Simulation summary

crystal; method; remark; result
monolayer PdSe2 on Cd(0001); r2SCAN+rVV10 with HSE06 band edges; this method failed a lab check: a barrier's change between two contacts, against spectra; "electron barrier 0.593 eV; hole barrier 1.652 eV"
Si0.7Y0.3O1.85–GaN interface; r2SCAN with hybrid band edges; "a learned potential made the glass; this method failed a lab check: barrier for electrons"; electron barrier 3.252 eV
CuZn(110) on a rock salt-type SrO(001) substrate; r2SCAN+rVV10 with HSE06 band edges; -; electron barrier 2.74 eV
Lu on Ga2AsP(110); r2SCAN with HSE06 band edges; "this method failed a lab check: a barrier's change between two contacts on one III–V crystal; this method failed a lab check: a barrier's change between two nitrides or other such compounds on Si or Ge"; "electron barrier 1.13 eV; hole barrier 0.68 eV"
NbB(010)/MnF2(100) contact; r2SCAN+rVV10 with HSE06 band edges; this method failed a lab check: a barrier's change between two metals on one substrate; "electron barrier 2.20 eV; hole barrier 2.62 eV"
NiAl(111)/GdGaO3(110) contact; r2SCAN+rVV10 with HSE06 band edges; "this method failed a lab check: a barrier's change between two metals on one substrate; 4f levels left out"; "electron barrier 2.04 eV; hole barrier 3.78 eV"
LaS(100)/Zn2SnO4(010) [spinel (110)] contact; r2SCAN+rVV10 with HSE06 band edges; this method failed a lab check: a barrier's change between two metals on one substrate; "electron barrier -0.24 eV; hole barrier 3.05 eV"
PtGe(101)/SrZn2As2(0001) contact; r2SCAN+rVV10 with HSE06 band edges; this method failed a lab check: a barrier's change between two metals on one substrate; "electron barrier 0.621 eV; hole barrier 0.467 eV"
Pt(100)/tetragonal BaTiO3(100) contact; r2SCAN+rVV10 with HSE06 band edges; this method failed a lab check: a barrier's change between two metals on one substrate; "electron barrier 0.432 eV; hole barrier 2.85 eV"
LuSi on Si(110), with segregated Zn; r2SCAN with HSE06 band edges; this method failed its lab check; "electron barrier 0.49 eV; hole barrier 0.63 eV"
Ta2C(0001)/hexagonal GaN(0001)A contact, coincidence cell 2; r2SCAN+rVV10 with HSE06 band edges; this method failed a lab check: a barrier's change between two metals on one substrate; "electron barrier 1.02 eV; hole barrier 2.18 eV"
PdCoO2(0001)/SnWO4(010) contact; r2SCAN+rVV10 with HSE06 band edges; this method failed a lab check: a barrier's change between two metals on one substrate; "electron barrier 0.32 eV; hole barrier 1.46 eV"